We ran r2SCAN+rVV10 on CsYZnCl6 [P312] and found that its electron mass (in the ab plane) is 0.87 m_e and its electron mass (along c) is 1.8 m_e.
We ran DFT (r2SCAN) on hexagonal AgF [P6<sub>3</sub>/mmc, No. 194] and found that its electron mass (in the ab plane) is 0.42 m_e and its electron mass (along c) is 0.43 m_e.
We ran r2SCAN+rVV10 on TlSeS [C2] and found that its electron mass (at 9° from the normal to the bc plane) is 0.27 m_e, its electron mass (at 9° from c) is 0.34 m_e and its electron mass (along b) is 0.43 m_e.
When hexagonal RbAuCl<sub>2</sub> [P6<sub>3</sub>/mmc, No. 194] is calculated with r2SCAN+rVV10, the electron mass (in the ab plane) is 1.0 m_e and the electron mass (along c) is 0.47 m_e.
We ran DFT (r2SCAN) on tetragonal SrGeN<sub>2</sub> [I-42d, No. 122] and found that its electron mass (in the ab plane) is 0.32 m_e and its electron mass (along c) is 0.29 m_e.
When monoclinic K<sub>2</sub>Ag<sub>2</sub>PuSe<sub>4</sub> [C2/m, No. 12] is calculated with r2SCAN+rVV10, the electron mass (along b) is 3.0 m_e and the electron mass (along a) is 12 m_e.
We ran r2SCAN+rVV10 on monoclinic OsO<sub>4</sub> [C2/c, No. 15] and found that its electron mass (along b) is 2.2 m_e, its electron mass (at 16° from c) is 2.3 m_e and its electron mass (at 16° from the normal to the bc plane) is 4.5 m_e.
We ran r2SCAN+rVV10 on monoclinic C<sub>8</sub>H<sub>14</sub>O<sub>12</sub>Sr<sub>2</sub> [P2<sub>1</sub>/c, No. 14] and found that its electron mass (at 7° from the normal to the bc plane) is 3.1 m_e, its electron mass (along b) is 4.7 m_e and its electron mass (at 7° from c) is 16 m_e.
We ran DFT (r2SCAN) on tetragonal ordered Rb<sub>0.5</sub>K<sub>0.5</sub>CuF<sub>4</sub> [I-4, No. 82] and found that its electron mass (in the ab plane) is 2.5 m_e.
We ran r2SCAN+rVV10 on Rb5AsSe4Cl2 [Amm2] and found that its electron mass (along b) is 0.80 m_e, its electron mass (along c) is 1.5 m_e and its electron mass (along a) is 28 m_e.
We ran r2SCAN+U on trigonal NiV<sub>2</sub>O<sub>6</sub> [P-31m, No. 162] and found that its electron mass (in the ab plane) is 3.6 m_e and its electron mass (along c) is 8.6 m_e.
We ran r2SCAN+rVV10 on monoclinic CaSnSiS<sub>4</sub> [P2<sub>1</sub>/m, No. 11] and found that its electron mass (along b) is 0.49 m_e, its electron mass (at 20° from the normal to the ab plane) is 1.0 m_e and its electron mass (at 20° from a) is 3.5 m_e.
We ran DFT (r2SCAN) on orthorhombic RbAgO<sub>2</sub> [Cmcm, No. 63] and found that its electron mass (along c) is 0.66 m_e, its electron mass (along b) is 3.6 m_e and its electron mass (along a) is 5.5 m_e.
When ErAgW2O8 [C2/m] is calculated with DFT (r2SCAN), the electron mass (at 3° from the normal to the bc plane) is 1.8 m_e, the electron mass (at 3° from c) is 3.2 m_e and the electron mass (along b) is 4.2 m_e.
We ran DFT (r2SCAN) on TmNpO4 [R-3m] and found that its electron mass (in the ab plane) is 11 m_e and its electron mass (along c) is 4.9 m_e.
When Li2SrTiS4 [I-42m] is calculated with DFT (r2SCAN), the electron mass (in the ab plane) is 2.6 m_e and the electron mass (along c) is 4.2 m_e.
We ran DFT (r2SCAN) on RbKHF [R3m] and found that its electron mass (in the ab plane) is 0.57 m_e and its electron mass (along c) is 0.54 m_e.
We ran r2SCAN+rVV10 on triclinic C<sub>22</sub>H<sub>16</sub>N<sub>2</sub>O [P1, No. 1] and found that its electron mass (at 13° from a) is 1.8 m_e, its electron mass (at 12° from [110]) is 5.2 m_e and its electron mass (at 6° from the normal to the ab plane) is 27 m_e.
We ran r2SCAN+rVV10 on orthorhombic CsK<sub>2</sub>Sn<sub>2</sub>Cl<sub>7</sub> [Imm2, No. 44] and found that its electron mass (along a) is 0.21 m_e and its electron mass (along c) is 1.6 m_e.
We ran DFT (r2SCAN) on orthorhombic RbLuF<sub>4</sub> [Cmcm, No. 63] and found that its electron mass (along a) is 0.57 m_e, its electron mass (along b) is 0.58 m_e and its electron mass (along c) is 0.58 m_e.
We ran r2SCAN+U on NiAl2O4 [Imma] and found that its electron mass (along a) is 3.0 m_e, its electron mass (along b) is 5.6 m_e and its electron mass (along c) is 12 m_e.
When triclinic C<sub>22</sub>H<sub>28</sub>Cd<sub>3</sub>N<sub>2</sub>O<sub>14</sub>P<sub>2</sub> [P-1, No. 2] is calculated with r2SCAN+rVV10, the electron mass (along a) is 6.9 m_e and the electron mass (at 3° from c) is 21 m_e.
When NaAmW2O8 [I-4] is calculated with DFT (r2SCAN), the electron mass (in the ab plane) is 15 m_e.
When Ba5Er8Zn4O21 [I4/m] is calculated with DFT (r2SCAN), the electron mass (in the ab plane) is 5.7 m_e and the electron mass (along c) is 1.0 m_e.